At the PBEsol+DMFT level, CrN2RuTa2 (space group No. 99) shows a Sommerfeld constant of 23.196 mJ/(mol K²). According to PBEsol+DMFT, Ni3Rh2 (space group No. 71) has a Sommerfeld constant of 36.885 mJ/(mol K²). At the r2SCAN meta-GGA level, Ge3La2Zn5 (space group No. 72) shows a ΔE_hull of 12 meV atom⁻¹, an E_coh per atom of 3.22 eV per atom, a DOS at EF of 0.24 per eV per atom, an unenhanced Sommerfeld coefficient γ of 5.7 mJ/(mol K²) and a theoretical density of 7.03 g cm⁻³. At the PBEsol+DMFT level, CaGeRu2Si (space group No. 107) shows a Sommerfeld constant of 4.335 mJ/(mol K²). At the r²SCAN+rVV10 level, YPuI4 (space group P2/m) shows a ΔE_hull of 51 meV atom⁻¹, an E_coh per atom of 3.71 eV per atom, a DOS at EF of 0.57 per eV per atom, an unenhanced Sommerfeld coefficient γ of 8.10 mJ/(mol K²), a theoretical density of 6.22 g cm⁻³ and a formation energy with SOC of -1.345 eV per atom. At the r2SCAN meta-GGA level, Y2Ag2Sn3 (space group Cmcm) shows a ΔE_hull of 65 meV atom⁻¹, an E_coh per atom of 3.90 eV per atom, a DOS at EF of 0.27 per eV per atom, an unenhanced Sommerfeld coefficient γ of 4.41 mJ/(mol K²), a theoretical density of 7.36 g cm⁻³ and a formation energy with SOC of -0.507 eV per atom. According to PBEsol+DMFT, Co4Si5Ta (space group No. 123) has a Sommerfeld constant of 19.41 mJ/(mol K²). Measurements on B2C3Th3 (P2/m) find a density of 9.94 g/cm³ (from unit cell). At the r2SCAN meta-GGA level, B2C3Th3 (space group No. 10) shows a ΔE_hull of 4 meV atom⁻¹, an E_coh per atom of 7.17 eV per atom, a DOS at EF of 0.30 per eV per atom, an unenhanced Sommerfeld coefficient γ of 5.60 mJ/(mol K²), a theoretical density of 9.66 g cm⁻³ and a formation energy with SOC of -0.543 eV per atom.